Computed values

Task: estimate the DFT-r2SCAN result for the Ni-Ta-Ga compound Ni₂TaGa [P6₃/mmc, No. 194].
Answer: log moment slope with log volume 1.39 and hydrostatic bulk modulus 212 GPa

Task: estimate the DFT-HSE06 result for the thallium cerium manganese selenide Tl₃Ce₂MnSe₆ [C2/m, No. 12].
Answer: theoretical band gap 0.0 eV

Q: What does DFT-r2SCAN give for the Ga-Bi compound Ga₃Bi [P4mm, No. 99]?
A: The theoretical band gap with spin-orbit coupling is 0.00 eV.

Task: estimate the r2SCAN+rVV10 with HSE06 band edges result for Fm-3m ZrB12(100) on Fm-3m SrO(100) (remark: this method failed a lab check: a barrier's change between two metals on one substrate).
Answer: electron barrier 0.79 eV and hole barrier 3.98 eV

Task: estimate the DFT-PBEsol result for the zirconium tungsten germanide ZrWGe [P6̄2m, No. 189].
Answer: volume 17 Å³/atom

Q: What does HSE06 with spin–orbit coupling give for electron carriers in Ba₃Si₂P₄ [C2/c, No. 15]?
A: The highest power factor over relaxation time (300 K) is 8.2 ×10¹⁰ W/(m K² s), the highest power factor over relaxation time (600 K) is 23 ×10¹⁰ W/(m K² s) and the highest power factor over relaxation time (900 K) is 37 ×10¹⁰ W/(m K² s).

Task: estimate the r2SCAN with HSE06 band edges result for a vacancy on the C sublattice in rhombohedral tetraboron carbide (under growth conditions most conducive to the defect, on the 3a site at (0, 0, 0)).
Answer: formation energy with Fermi level at valence band top (charge 0) 0.12 eV, formation energy with Fermi level at valence band top (charge -1) 1.70 eV and formation energy with Fermi level at valence band top (charge -2) 4.28 eV

Task: estimate the r2SCAN+rVV10 result for Bi₄Te₃(011̄5) (R3̄m)/LaSeF(101̄0) (P6₃/mmc).
Answer: work of separation 0.340 J/m², shortest distance across 2.83 Å and interface dipole 0.0286 eV

Q: What does DFT-r2SCAN give for CrMnAlC [P-3m1]?
A: The shear modulus is 126 GPa, the Young's modulus is 302 GPa, the Poisson ratio is 0.20, the density is 5.48 g/cm³, the hydrostatic bulk modulus is 167 GPa and the universal anisotropy index is 0.01.

Q: What does r2SCAN+U+rVV10 give for the thallium magnesium manganese chloride TlMgMnCl₆ [P3̄, No. 147]?
A: The volume is 25 Å³/atom.

Task: estimate the r2SCAN with spin–orbit coupling result for the Sc-Co-Pt-Al compound ScCoPtAl [F4̄3m, No. 216].
Answer: magnetic anisotropy constant -3.49 MJ/m³ and magnetic anisotropy energy -1.3 meV per magnetic atom

Q: What does DFT-r2SCAN give for Ti7Ga2 [P-3m1]?
A: The plasma frequency is 2.15 eV, the rms Fermi velocity is 1.75 ×10⁵ m/s, the resistivity times mean free path is 19.7 ×10⁻¹⁶ Ω m², the lowest plasma frequency is 1.97 eV, the highest plasma frequency is 2.24 eV and the resistivity times mean free path along best axis is 18.0 ×10⁻¹⁶ Ω m².